Zn2PI (R-3m) | r2SCAN+rVV10 | conventional cell volume (hexagonal axes, Z = 6) 568.6 Å³
Sr2AuSb (Amm2) | r2SCAN | conventional cell volume 257.7 Å³ | number of atoms in the cell 8 | volume per atom 32.21 Å³